{"formula": "CsKO14Si4Ta2", "sg": "Amm2", "xc": "r2SCAN meta-GGA", "mass per unit volume [g/cc]": 4.50, "ΔE vs. competing phases [meV per atom]": 21, "crystal binding energy relative to isolated atoms [eV/atom]": 6.42}
{"formula": "NSi3V5", "sg": "P6_3/mcm", "xc": "r2SCAN meta-GGA", "mass per unit volume [g/cc]": 5.52, "ΔE vs. competing phases [meV per atom]": -12, "crystal binding energy relative to isolated atoms [eV/atom]": 5.46, "density of states at the Fermi level [per eV per atom]": 0.65}
{"formula": "Mo2Rb5S10Sc3", "sg": "C2/m", "xc": "r2SCAN+rVV10", "mass per unit volume [g/cc]": 3.87, "ΔE vs. competing phases [meV per atom]": 47}
{"formula": "SrMgZnN2", "sg": "P3m1", "xc": "r2SCAN meta-GGA", "mass per unit volume [g/cc]": 4.94, "crystal binding energy relative to isolated atoms [eV/atom]": 3.59}
{"formula": "Dy2Rh2Sn", "sg": "P4/mbm", "xc": "DFT (PBE)", "mass per unit volume [g/cc]": 10.18, "ΔE vs. competing phases [meV per atom]": 69, "density of states at the Fermi level [per eV per atom]": 0.79}
{"formula": "PaOF3", "sg": "C2", "xc": "r2SCAN+rVV10", "mass per unit volume [g/cc]": 7.67, "crystal binding energy relative to isolated atoms [eV/atom]": 6.49}
{"formula": "wurtzite-kesterite Cu2S4SnZn", "xc": "r2SCAN+rVV10", "mass per unit volume [g/cc]": 4.66, "ΔE vs. competing phases [meV per atom]": 8, "crystal binding energy relative to isolated atoms [eV/atom]": 3.78, "experimental value": "Cu2S4SnZn (tetragonal, I-4): density 4.6 g/cm³"}
{"formula": "LaSc3P4", "sg": "Pm-3m", "xc": "DFT (PBEsol)", "mass per unit volume [g/cc]": 4.029, "avg. NN distance r_NN [angstrom]": 2.736, "a-axis lattice constant [angstrom]": 5.473, "average nearest-neighbor distance around La (CN = 6) [angstrom]": 2.736, "average nearest-neighbor distance around Sc (CN = 6) [angstrom]": 2.736}
{"formula": "BeTa", "sg": "Pm-3m", "xc": "DFT (PBE)", "mass per unit volume [g/cc]": 11.77, "crystal binding energy relative to isolated atoms [eV/atom]": 5.82, "density of states at the Fermi level [per eV per atom]": 0.76}
{"formula": "Li3NO3W", "sg": "Pc", "xc": "r2SCAN meta-GGA", "mass per unit volume [g/cc]": 6.03, "ΔE vs. competing phases [meV per atom]": 18, "crystal binding energy relative to isolated atoms [eV/atom]": 5.23}
{"formula": "C2NbSc", "sg": "P4/mmm", "case": "NSP calculation", "xc": "r2SCAN meta-GGA", "mass per unit volume [g/cc]": 5.77, "crystal binding energy relative to isolated atoms [eV/atom]": 7.12, "density of states at the Fermi level [per eV per atom]": 0.17}
{"formula": "GeNi2Sr", "sg": "Cmcm", "xc": "r2SCAN meta-GGA", "mass per unit volume [g/cc]": 5.97, "ΔE vs. competing phases [meV per atom]": 60, "crystal binding energy relative to isolated atoms [eV/atom]": 4.10, "density of states at the Fermi level [per eV per atom]": 0.39}
{"formula": "F6HfV", "sg": "Fm-3m", "xc": "r2SCAN+rVV10", "mass per unit volume [g/cc]": 4.29, "ΔE vs. competing phases [meV per atom]": 34, "crystal binding energy relative to isolated atoms [eV/atom]": 5.80}
{"formula": "CuIrSi", "sg": "Pnma", "xc": "r2SCAN meta-GGA", "mass per unit volume [g/cc]": 11.46, "crystal binding energy relative to isolated atoms [eV/atom]": 5.62, "density of states at the Fermi level [per eV per atom]": 0.179}
{"formula": "Cr2Se6V3", "sg": "R-3", "xc": "r2SCAN meta-GGA", "mass per unit volume [g/cc]": 5.80, "crystal binding energy relative to isolated atoms [eV/atom]": 4.26}
{"formula": "IrB2", "sg": "Fm-3m", "xc": "r2SCAN meta-GGA", "mass per unit volume [g/cc]": 11.16, "ΔE vs. competing phases [meV per atom]": 648, "crystal binding energy relative to isolated atoms [eV/atom]": 6.03, "density of states at the Fermi level [per eV per atom]": 0.37}
{"formula": "Rb2NaScSb2", "sg": "P-4m2", "xc": "r2SCAN meta-GGA", "mass per unit volume [g/cc]": 3.70, "ΔE vs. competing phases [meV per atom]": 73, "crystal binding energy relative to isolated atoms [eV/atom]": 2.71}
{"formula": "PSU", "sg": "P4/nmm", "xc": "DFT-LDA", "mass per unit volume [g/cc]": 9.55, "density of states at the Fermi level [per eV per atom]": 1.47}
{"formula": "CuLuTe2", "sg": "P3m1", "xc": "r2SCAN+D4", "mass per unit volume [g/cc]": 7.59, "ΔE vs. competing phases [meV per atom]": 41}
{"formula": "LiAgGeO3", "sg": "P21", "xc": "DFT (PBE)", "mass per unit volume [g/cc]": 5.05, "ΔE vs. competing phases [meV per atom]": 23, "crystal binding energy relative to isolated atoms [eV/atom]": 4.26}
{"formula": "Hg2In4Bi3", "sg": "R-3m", "xc": "r2SCAN meta-GGA", "mass per unit volume [g/cc]": 9.64, "ΔE vs. competing phases [meV per atom]": 88, "crystal binding energy relative to isolated atoms [eV/atom]": 1.90, "density of states at the Fermi level [per eV per atom]": 0.37}
{"formula": "Tl3Cu2Br5", "sg": "R32", "xc": "r2SCAN+rVV10", "mass per unit volume [g/cc]": 6.78, "ΔE vs. competing phases [meV per atom]": 60, "crystal binding energy relative to isolated atoms [eV/atom]": 2.93}
{"formula": "CuLi3", "sg": "P6_3/mmc", "xc": "r2SCAN meta-GGA", "mass per unit volume [g/cc]": 2.29, "ΔE vs. competing phases [meV per atom]": 83, "crystal binding energy relative to isolated atoms [eV/atom]": 2.09, "density of states at the Fermi level [per eV per atom]": 0.35}
{"formula": "BaMnCuAs2", "sg": "I-4m2", "xc": "r2SCAN meta-GGA", "mass per unit volume [g/cc]": 6.09, "crystal binding energy relative to isolated atoms [eV/atom]": 3.78, "density of states at the Fermi level [per eV per atom]": 0.253}
{"formula": "BrI4RbSr2", "sg": "I4/mcm", "xc": "r2SCAN+rVV10", "mass per unit volume [g/cc]": 4.62, "crystal binding energy relative to isolated atoms [eV/atom]": 3.48}
{"formula": "InLiSiTe4", "sg": "I-4", "xc": "r2SCAN+rVV10", "mass per unit volume [g/cc]": 4.72, "ΔE vs. competing phases [meV per atom]": 21, "crystal binding energy relative to isolated atoms [eV/atom]": 3.18}
{"formula": "CMgN2", "sg": "I-4m2", "xc": "r2SCAN meta-GGA", "mass per unit volume [g/cc]": 1.92, "crystal binding energy relative to isolated atoms [eV/atom]": 5.37}
{"formula": "spinel Fe2MnO4", "sg": "Fd-3m", "xc": "DFT (PBE)", "mass per unit volume [g/cc]": 5.08, "ΔE vs. competing phases [meV per atom]": 43, "crystal binding energy relative to isolated atoms [eV/atom]": 5.08, "density of states at the Fermi level [per eV per atom]": 0.23, "experimental value": "density 4.87 g/cm³ (spinel, X-ray density)"}
{"formula": "AsMnTl", "sg": "P4/nmm", "xc": "r2SCAN meta-GGA", "mass per unit volume [g/cc]": 7.54, "crystal binding energy relative to isolated atoms [eV/atom]": 3.04, "density of states at the Fermi level [per eV per atom]": 0.059}
{"formula": "FeTe2Ti5", "sg": "I4/mcm", "xc": "DFT (PBE)", "mass per unit volume [g/cc]": 6.52, "ΔE vs. competing phases [meV per atom]": 72, "crystal binding energy relative to isolated atoms [eV/atom]": 4.94, "density of states at the Fermi level [per eV per atom]": 1.18}
{"formula": "WC-type ZrS", "sg": "P-6m2", "case": "no spin", "xc": "r2SCAN meta-GGA", "mass per unit volume [g/cc]": 5.72, "crystal binding energy relative to isolated atoms [eV/atom]": 6.18, "density of states at the Fermi level [per eV per atom]": 0.07}
{"formula": "BOF", "sg": "Pmc21", "xc": "r2SCAN+rVV10", "mass per unit volume [g/cc]": 2.48, "ΔE vs. competing phases [meV per atom]": 36, "crystal binding energy relative to isolated atoms [eV/atom]": 6.08}